First-principles data

crystal  symmetry  method  result
Fe3RuS8  P2/m  r2SCAN+rVV10, quasi-harmonic to first order, at constant pressure, with the electrons' part, if any  r2SCAN isobaric heat capacity at 300 K 247 J/(mol K)
Cr4Mn2Zn3C3  C2/c  DFT-r2SCAN  energy above the ground-state hull 50 meV atom⁻¹; E_coh 3.99 eV atom⁻¹; DOS at EF 0.45 per eV per atom; Sommerfeld parameter γ from the bare DOS at EF 12.8 mJ/(mol K²); density ρ 6.50 g/cm³